Calculated properties

Formula, Symmetry, Method, Calculated band gap with spin-orbit coupling [eV]
Au2ClCs4, Fdd2, r²SCAN, 0.00
InPt2Sb, Pbcm, HSE06, 0.00